First-principles data

| crystal | space group | system | method | remark | result |
|---|---|---|---|---|---|
| cubic calcium hexafluorozirconate | - | - | r2SCAN | - | elastic constant C11 162 GPa; elastic constant C12 10.7 GPa; elastic constant C44 8.5 GPa |
| CaSi2B2O8 | Pnma | (001) surface, ending in CaB2O3 over 2 O | r2SCAN | - | E_surf 0.94 J m-2 |
| Sr-Sn-Bi compound Sr2Sn2Bi | - | (110) film, about 9 Å thick (on the ordered crystal's own axes) | HSE06 | - | WF 3.20 eV |
| AgNb(PO4)2 | C2/m | point defect N_O, site 8j at 0.08 0.26 0.67, in the growth that favours it most | r²SCAN with HSE06 band edges | further charges may be stable | formation energy at the VBM for charge state 0 3.59 eV; formation energy at the VBM for charge state -1 4.75 eV |
| barium manganese gallium telluride Ba2MnGaTe5 | Cmc2_1 | - | r²SCAN+rVV10 | - | V/N 34.0 Å3/atom |
| Ni2PtZn | P4/mmm | - | r2SCAN | - | V/N 12.4 Å3/atom |
| Ta-W-Ir compound Ta2W2Ir | I4/mmm | - | HSEsol+SOC | - | computed VBM–CBM gap 0.00 eV |
| BiGa2S4 | P4/nnc | - | r2SCAN | - | valence-band hole effective mass within the ab plane 1.6 m_0; hole effective mass along the c axis 6.5 m_0 |